Calculated properties

Within HSE06, BaCuSeF (space group P4/nmm) is found to have a calculated minimum vertical gap between the valence and conduction bands of 2.53 eV and a calculated band-gap energy (incl. SOC) of 2.45 eV. Experiment gives BaCuSeF (P4/nmm) a band gap of 3.0 eV (298 K, bulk sample, undoped).
Within r²SCAN, the (0001) surface of Mn3Ru3ZnP4 (space group P-6m2) (ending in Mn3P (out of Mn3ZnP) over Ru3P3 and, on the other side, ending in Zn (out of Mn3ZnP) over Ru3P3) is found to have an average surface formation energy of 1.50 J/m² and an azimuthally averaged mean surface stress (tensile > 0) of -1.7 N/m.
trigonal CsRbTcI₆ (space group P312) was studied in r2SCAN+rVV10, where its magnitude of the spin contribution to the technetium magnetic moment in the presence of SOC equals 2.32 Bohr magnetons.
tetragonal Sr₃LaO₄ (space group P4/nmm) was studied in r²SCAN, where its plasma energy (minimum over polarisation directions) equals 0.01 eV, its ratio of the second-largest to the largest principal plasma energy equals 1, its total solar absorptance of a smooth, flat surface equals 68 %, its daylight transmittance at a film thickness of 10 nm equals 90 %, its −ε1/ε2 at 633 nm equals 0.04 and its R(633 nm) equals 16 %.
orthorhombic Cu₆ZnAl₅ (space group Immm) was studied in r²SCAN, where its plasma frequency ωp equals 6.48 eV, its vF,rms equals 9.84 ×10⁵ m/s, its ρ0λ product equals 12.7 ×10⁻¹⁶ Ω m², its smallest principal plasma frequency equals 6.17 eV, its maximum plasma frequency equals 6.96 eV and its product of bulk resistivity and mean free path (ρ0λ) along the optimal axis equals 11.4 ×10⁻¹⁶ Ω m².
tetragonal HfFe₂In (space group P4/mmm) (on the lattice of TiFe2In) was studied in r2SCAN+SOC, where its electronic density of states near the Fermi level (within about 0.2 eV) equals 0.473 states/eV per atom, its maximum atom-resolved spin moment equals 0.999 Bohr magnetons and its maximum on-site orbital magnetic moment (absolute value) equals 0.020 Bohr magnetons.
Within r²SCAN, In3GaO6 (space group R-3) is found to have a Pugh ratio (K/G) of 2.48, a speed of longitudinal sound waves of 6.27 km/s, a transverse elastic wave velocity vt of 3.21 km/s, an average acoustic velocity of 3.60 km/s, a T_Debye of 465 K and a minimum lattice contribution to the thermal conductivity of 1.3 W/(m·K).
Within mBEEF, a Mg substitutional on In (next to 4 In and 8 Zr) in orthorhombic Zr₅In₃ (space group Cmmm) (16.7% Mg) is found to have an electronic density of states near the Fermi level (within about 0.4 eV) of 0.896 states/eV per atom.
Within HSE03, triclinic C₆H₆AlIO₂ (space group P1̄) (remark: doubtful) is found to have an electron effective mass m* of 4.30 m_0.
Within r2SCAN + SOC, hole carriers in monoclinic Sr₂Nb₂O₇ (space group C2/m) is found to have a Seebeck coefficient S at T = 600 K and doping concentration 1e+18 cm⁻³ of 753 μV/K, a Seebeck coefficient S at T = 600 K and doping concentration 1e+19 cm⁻³ of 555 μV/K, a Seebeck coefficient S at T = 600 K and doping concentration 1e+20 cm⁻³ of 360 μV/K and a Seebeck coefficient S at T = 600 K and doping concentration 1e+21 cm⁻³ of 185 μV/K.
Within r²SCAN, cubic AuHf₄S₈ (space group F4̄3m) is found to have a Vzz(Au) of 0.00 ×10²¹ V/m².
Within linear response in PBEsol, tetragonal Ti₅Sn₂H₈ (space group P4/mmm) is found to have an electron-phonon interaction constant λ of 0.47.